[DFT (r2SCAN)] willemite-II Si₃N₄: position of the strongest infrared absorption line in the range 770 to 1250 cm⁻¹ = 837 cm⁻¹, relative contribution of the most intense infrared peak in the range 770–1250 cm⁻¹ to the total intensity of the whole spectrum = 90 %, maximum IR mode intensity (770–1250 cm⁻¹) = 8411 km/mol per formula unit, total IR intensity per unit volume between 770 and 1250 cm⁻¹ = 127.25 km/mol per Å³
[DFT (r2SCAN)] cubic BPO₄ (Pa-3, #205): position of the strongest infrared absorption line in the range 770 to 1250 cm⁻¹ = 898 cm⁻¹, relative contribution of the most intense infrared peak in the range 770–1250 cm⁻¹ to the total intensity of the whole spectrum = 27 %, maximum IR mode intensity (770–1250 cm⁻¹) = 1749 km/mol per formula unit, total IR intensity per unit volume between 770 and 1250 cm⁻¹ = 71.46 km/mol per Å³